Simulation summary

HSE06 + SOC run on CuSe₂Cl (P2₁/c), mobile electrons finished: maximum S²σ/τ at 300 K for abs(S) ≥ 100 μV/K = 4.4 ×10¹⁰ W/(m K² s)
r2SCAN with HSE06 band edges run on wurtzite BP, V_B defect (remark: further charges may be stable) finished: FWHM at 300 K of the luminescence from electron capture by a centre of charge 0 = 0.24 eV
DFT (r2SCAN) run on Fe₅Ni₂ (I4/mmm) finished: maximum local magnetic moment = 2.90 μ_B, spontaneous magnetization = 2.21 T, Fermi-level spin polarization magnitude = 57 %, FM stabilisation energy against the most favourable competing order = 35 meV per magnetic atom
DFT (r2SCAN) run on BiMg₂ScO₆ (R3) finished: maximum thickness-shear-mode (TSM) coupling coefficient k² = 0.4 %, maximum e31,f = 0.41 C/m², energy-harvesting figure of merit FOM_max = 1.4 GPa